Calculated properties

Within HSE06+SOC, mobile holes (h⁺) in YPSe2S2 [P-1, No. 2] is found to have a Seebeck coefficient at 900 K (doping 1e+18 per cm³) of 748 μV/K, a Seebeck coefficient at 900 K (doping 1e+19 per cm³) of 550 μV/K, a Seebeck coefficient at 900 K (doping 1e+20 per cm³) of 352 μV/K and a Seebeck coefficient at 900 K (doping 1e+21 per cm³) of 157 μV/K. Holes in BaCaZnTe3 [Cmcm] was studied in HSE06+SOC, where its Seebeck coefficient at 900 K (doping 1e+18 per cm³) equals 620 μV/K, its Seebeck coefficient at 900 K (doping 1e+19 per cm³) equals 423 μV/K, its Seebeck coefficient at 900 K (doping 1e+20 per cm³) equals 236 μV/K and its Seebeck coefficient at 900 K (doping 1e+21 per cm³) equals 83 μV/K.